Computed values

4H-zinc sulphide (P6_3mc), S_Zn defect, Wyckoff site 2b, x = 1/3, y = 2/3, z = 0.25 / HSE06 / transition level ε(-/2-) measured from the VBM: 2.31 eV / transition level ε(-/2-) measured down from the CBM: 1.09 eV
LaCoH6 (R-3m), (0001)-plane biaxial strain: -0.5% / HSE06+BSE (remark: doubtful) / binding energy of the first direct exciton: 0.642 eV / 589 nm refractive index with excitonic contributions included: 2.726